{"compound": "Sb3O4F", "space_group": "P2/c", "method": "r²SCAN+rVV10", "unit cell volume (Z = 2) [Å³]": 254.4}
{"compound": "MgSr12Zn6", "space_group": "Im-3, no. 204", "method": "DFT (r2SCAN)", "unit cell volume [Å³]": 1470, "number of atoms in the cell": 38}
{"compound": "Mg2HgN2", "space_group": "I4/mmm", "method": "PBEsol+D3(BJ)", "unit cell volume [Å³]": 124.3, "number of atoms in the cell": 10}
{"compound": "BiGe2SbSe5", "space_group": "R3m, no. 160", "method": "rVV10", "unit cell volume (hexagonal axes) [Å³]": 743.9, "number of formula units Z": 3}